Q: What does DFT (r2SCAN) give for AlNb2Ru3 in P4/mmm?
A: The crystallographic density D_x is 9.543 g/cc, the nearest-neighbor distance averaged over all atoms is 2.676 Å, the lattice parameter a is 3.111 Å, the lattice parameter c is 9.279 Å and the average Al-site bond length (8 nearest neighbors) is 2.653 Å.

Task: estimate the DFT (r2SCAN) result for Y4CN in C2/m.
Answer: crystallographic density D_x 4.81 g/cc, formation energy ΔE_cp relative to the most competing phases 32 meV per atom, cohesion energy 5.64 eV atom⁻¹ and D(E_F) 0.56 per eV per atom

Q: What does r²SCAN+rVV10 give for Al2O3–SiO2–HfO2–Ta2O5 glass (30.9 mol% Al2O3, 30.2 mol% SiO2, 25.9 mol% HfO2, 12.9 mol% Ta2O5) (remark: a learned potential made the glass)?
A: The dens. is 5.227 g/cc, the Young's modulus is 112.495 GPa, the avg. CN of cations is 4.948, the mean bond length ⟨d⟩ is 1.878 Å and the E_form is -3.200 eV atom⁻¹.

Q: What does DFT (r2SCAN) give for Sr23Hf4GeO32 in Cmmm (no spin)?
A: The crystallographic density D_x is 5.33 g/cc and the cohesion energy is 5.78 eV atom⁻¹.

Q: What does DFT (r2SCAN) give for Dy3Er3Pb2B2 in R-3m?
A: The crystallographic density D_x is 9.52 g/cc, the formation energy ΔE_cp relative to the most competing phases is 46 meV per atom and the D(E_F) is 0.25 per eV per atom.

Task: estimate the DFT (r2SCAN) result for non-crystalline Co44Fe20Si19B17 (at.%) (remark: a learned potential made the glass).
Answer: mass density ρ_m 7.24 g/cc

Task: estimate the r²SCAN+rVV10 result for In2O3-Ga2O3 glass (molar ratio 61:39) (remark: a learned potential made the glass).
Answer: mass density ρ_m 6.34 g/cc

Q: What does DFT (r2SCAN) give for Mg3VO4 in R-3m?
A: The crystallographic density D_x is 4.14 g/cc, the formation energy ΔE_cp relative to the most competing phases is 9 meV per atom and the cohesion energy is 5.43 eV atom⁻¹.